Simulation summary

According to HSE06, the francium silver arsenide Fr3Ag3As2 (R-3m, rhombohedral) has a calculated least direct gap of 1.99 eV, a calculated band gap with spin-orbit coupling of 1.92 eV and a calculated least direct gap with spin-orbit coupling of 1.99 eV.
According to r²SCAN with HSE06 band edges, vanadium on the calcium site in Ca2VO4Cl (Pbcm, orthorhombic) (Wyckoff position 4d (0.36, 0.53, 0.25), growth conditions most favorable for the defect) has a formation energy with Fermi level in mid gap of 1.50 eV.
According to r²SCAN + spin-orbit coupling, free holes in tetragonal yttrium oxyfluoride has a highest power factor over relaxation time (300 K) of 49 ×10¹⁰ W/(m K² s), a highest power factor over relaxation time (600 K) of 78 ×10¹⁰ W/(m K² s) and a highest power factor over relaxation time (900 K) of 92 ×10¹⁰ W/(m K² s).
According to r²SCAN, Ba2Rh3 (Cmce) has a plasma frequency of 2.95 eV, a rms Fermi velocity of 4.03 ×10⁵ m/s, a resistivity times mean free path of 24.8 ×10⁻¹⁶ Ω m², a lowest plasma frequency of 0.98 eV, a highest plasma frequency of 4.30 eV and a resistivity times mean free path along best axis of 12.5 ×10⁻¹⁶ Ω m².
At the r²SCAN+rVV10 level, La6CTe5 (C2/m, monoclinic) shows an electrons per atom (filled shells, La 5d) of 2.1, an electrons per atom (filled shells, La 4f) of 0.2, a band centre from the Fermi level (filled shells, La 4f) of -2.22 eV, an electrons per atom (filled shells, C 2p) of 3.2, a band centre from the Fermi level (filled shells, C 2p) of -1.83 eV and an electrons per atom (filled shells, Te 5s) of 1.6.
According to r²SCAN+rVV10, Sr4AsNTe (Cmcm, orthorhombic) has an electrons per atom (filled shells, Te 5s) of 1.8, a band centre from the valence band top (filled shells, Te 5s) of -11.61 eV, an electrons per atom (filled shells, Te 5p) of 5.3 and a band centre from the valence band top (filled shells, Te 5p) of -3.33 eV.
According to r²SCAN+U, the (001) surface plane of cesium potassium titanium fluoride Cs2KTiF6 (Immm, orthorhombic) (outermost layer F, subsurface 2 Cs, from the bulk band edges) has a surface ionization energy of 2.64 eV.
According to PBEsol, Ir3Zn intermetallic (P-6m2, hexagonal) has an elastic constant C13 of 193.4 GPa, an elastic constant C33 of 495.2 GPa, an elastic constant C44 of 99.42 GPa, a Poisson's ratio (Hill average) of 0.301, a longitudinal speed of sound in a polycrystal of 5.030 km/s and a transverse speed of sound in a polycrystal of 2.683 km/s.